HSE06 with spin–orbit coupling predicts that electrons in LaGaO3 [Imma] has a Seebeck coefficient α for a doping density of 1e+18/cm³ at 900 K of -524 μV/K, a Seebeck coefficient α for a doping density of 1e+19/cm³ at 900 K of -328 μV/K and a Seebeck coefficient α for a doping density of 1e+20/cm³ at 900 K of -150 μV/K.
HSE06 with spin–orbit coupling predicts that free carriers (electrons) in triclinic WSrON₂ [#1] has a Seebeck coefficient α for a doping density of 1e+18/cm³ at 900 K of -653 μV/K, a Seebeck coefficient α for a doping density of 1e+19/cm³ at 900 K of -456 μV/K, a Seebeck coefficient α for a doping density of 1e+20/cm³ at 900 K of -260 μV/K and a Seebeck coefficient α for a doping density of 1e+21/cm³ at 900 K of -77 μV/K.
HSE06 predicts that electrons in TlDyTe2 [R-3m] has a Seebeck coefficient α for a doping density of 1e+18/cm³ at 900 K of -616 μV/K, a Seebeck coefficient α for a doping density of 1e+19/cm³ at 900 K of -516 μV/K, a Seebeck coefficient α for a doping density of 1e+20/cm³ at 900 K of -320 μV/K and a Seebeck coefficient α for a doping density of 1e+21/cm³ at 900 K of -128 μV/K.
r2SCAN with spin–orbit coupling predicts that free carriers (electrons) in orthorhombic DyAsS [#62] (remark: The undoped crystal's own electrons and holes change the coefficient by 10 μV/K or more up to 10¹⁹ per cm³ at 300 K, up to 10²⁰ at 600 K and up to 10²⁰ at 900 K, and the second set's often at heavier doping and lower temperature too. Those values hang on the gap, and on giving electrons and holes the same relaxation time. r2SCAN usually makes a gap too narrow. In the DFT code and without spin-orbit coupling, HSE06 gives these bands a gap of 0.03 eV) has a Seebeck coefficient α for a doping density of 1e+18/cm³ at 900 K of -74 μV/K, a Seebeck coefficient α for a doping density of 1e+19/cm³ at 900 K of -94 μV/K, a Seebeck coefficient α for a doping density of 1e+20/cm³ at 900 K of -162 μV/K and a Seebeck coefficient α for a doping density of 1e+21/cm³ at 900 K of -67 μV/K.
r2SCAN with spin–orbit coupling predicts that holes in KCdCl3 [Pnma] has a Seebeck coefficient α for a doping density of 1e+18/cm³ at 900 K of 835 μV/K, a Seebeck coefficient α for a doping density of 1e+19/cm³ at 900 K of 636 μV/K, a Seebeck coefficient α for a doping density of 1e+20/cm³ at 900 K of 438 μV/K and a Seebeck coefficient α for a doping density of 1e+21/cm³ at 900 K of 240 μV/K.
HSE06 with spin–orbit coupling predicts that p-type carriers in 2H-MoS₂ has a Seebeck coefficient α for a doping density of 1e+18/cm³ at 900 K of 591 μV/K, a Seebeck coefficient α for a doping density of 1e+19/cm³ at 900 K of 395 μV/K, a Seebeck coefficient α for a doping density of 1e+20/cm³ at 900 K of 206 μV/K and a Seebeck coefficient α for a doping density of 1e+21/cm³ at 900 K of 78 μV/K.
HSE06 with spin–orbit coupling gives free carriers (electrons) in delta-Y₂Si₂O₇ [#62] a Seebeck coefficient α for a doping density of 1e+18/cm³ at 900 K of -541 μV/K, a Seebeck coefficient α for a doping density of 1e+19/cm³ at 900 K of -345 μV/K, a Seebeck coefficient α for a doping density of 1e+20/cm³ at 900 K of -162 μV/K and a Seebeck coefficient α for a doping density of 1e+21/cm³ at 900 K of -41 μV/K.
r2SCAN with spin–orbit coupling predicts that p-type carriers in orthorhombic PtBa₂O₃ [#71] (remark: The undoped crystal's own electrons and holes change the coefficient by 10 μV/K or more up to 10¹⁸ per cm³ at 300 K, up to 10²⁰ at 600 K and up to 10²⁰ at 900 K, and the second set's often at heavier doping and lower temperature too. Those values, of which some even have their sign reversed, hang on the gap, and on giving electrons and holes the same relaxation time. r2SCAN usually makes a gap too narrow. HSE06 gives these bands a gap of 1.71 eV) has a Seebeck coefficient α for a doping density of 1e+18/cm³ at 900 K of -227 μV/K, a Seebeck coefficient α for a doping density of 1e+19/cm³ at 900 K of -204 μV/K, a Seebeck coefficient α for a doping density of 1e+20/cm³ at 900 K of 79 μV/K and a Seebeck coefficient α for a doping density of 1e+21/cm³ at 900 K of 167 μV/K.
r2SCAN with spin–orbit coupling predicts that free carriers (electrons) in cubic PbRb₂Cl₆ [#225] has a Seebeck coefficient α for a doping density of 1e+18/cm³ at 900 K of -528 μV/K, a Seebeck coefficient α for a doping density of 1e+19/cm³ at 900 K of -332 μV/K and a Seebeck coefficient α for a doping density of 1e+20/cm³ at 900 K of -153 μV/K.
r2SCAN with spin–orbit coupling gives free carriers (electrons) in monoclinic ordered Sr₃Sb₀.₅P₁.₅ [#11] (remark: The undoped crystal's own electrons and holes change the coefficient by 10 μV/K or more up to 10¹⁸ per cm³ at 900 K, and the second set's often at heavier doping and lower temperature too. Those values hang on the gap, and on giving electrons and holes the same relaxation time. r2SCAN usually makes a gap too narrow. HSE06 gives these bands a gap of 1.28 eV) a Seebeck coefficient α for a doping density of 1e+18/cm³ at 900 K of -558 μV/K, a Seebeck coefficient α for a doping density of 1e+19/cm³ at 900 K of -513 μV/K, a Seebeck coefficient α for a doping density of 1e+20/cm³ at 900 K of -320 μV/K and a Seebeck coefficient α for a doping density of 1e+21/cm³ at 900 K of -134 μV/K.
HSE06 with spin–orbit coupling gives p-type carriers in monoclinic Ga₂Ca₂GeO₇ [#4] (remark: The holes are so heavy that they may hop rather than move in bands, which the calculation assumes) a Seebeck coefficient α for a doping density of 1e+18/cm³ at 900 K of 831 μV/K, a Seebeck coefficient α for a doping density of 1e+19/cm³ at 900 K of 633 μV/K, a Seebeck coefficient α for a doping density of 1e+20/cm³ at 900 K of 434 μV/K and a Seebeck coefficient α for a doping density of 1e+21/cm³ at 900 K of 239 μV/K.
r2SCAN with spin–orbit coupling gives p-type carriers in ferroelectric CsH₂PO₄ (remark: The holes are so heavy that they may hop rather than move in bands, which the calculation assumes) a Seebeck coefficient α for a doping density of 1e+18/cm³ at 900 K of 817 μV/K, a Seebeck coefficient α for a doping density of 1e+19/cm³ at 900 K of 618 μV/K, a Seebeck coefficient α for a doping density of 1e+20/cm³ at 900 K of 420 μV/K and a Seebeck coefficient α for a doping density of 1e+21/cm³ at 900 K of 218 μV/K.